First-principles data

Na2TaIrSb2 (P-4m2); r2SCAN+rVV10; cell volume (6 atoms): 134.3 Å³
CaZnO2 (P3m1); PET-MAD-S 1.6 (machine-learned potential); cell volume: 58.08 Å³; number of atoms in the cell: 4
tetragonal RbAu2PO4 (No. 122); r²SCAN; cell volume (Z = 4): 945.6 Å³
SrAl4 (I4/mmm); GGA-PBEsol; cell volume: 218.6 Å³; number of atoms in the cell: 10
Sn2S3Se (Cm); LDA; cell volume: 267.3 Å³; number of formula units Z: 2
cubic NaCaAs (No. 216); r²SCAN; cell volume: 331.0 Å³; number of formula units Z: 4
monoclinic La2O2(O2) (No. 12); r²SCAN; cell volume (12 atoms): 186.1 Å³; volume per atom: 15.51 Å³
trigonal Ru5Ni2Si2Ge2 (No. 156); GGA-PBEsol; cell volume (Z = 1): 146.7 Å³; volume per atom: 13.34 Å³
trigonal Fr3ICl2 (No. 164); r2SCAN+rVV10; cell volume (6 atoms): 292.1 Å³; volume per atom: 48.69 Å³
IrRh2CoAl4 (R-3m); GAM; cell volume (hexagonal axes, 24 atoms): 314.2 Å³
V2CGe (P63/mmc); SevenNet-l3i5 (machine-learned potential); cell volume (Z = 2): 95.64 Å³
Ti2ZrNi (P4/mmm); mBEEF; cell volume: 65.58 Å³; number of atoms in the cell: 4